{"compound": "Ba2ZnAl", "space_group": "R3m", "method": "DFT-PBEsol", "remark": "doubtful", "c-axis Drude plasma frequency [eV]": 1.907, "ρ_0λ along c [10⁻¹⁶ Ω m²]": 32.28}